{"formula": "Na2Ag3Br5", "sg": "C2/m", "xc": "r2SCAN meta-GGA", "average of the 6 shortest interatomic distances from the Ag site [Å]": 2.905}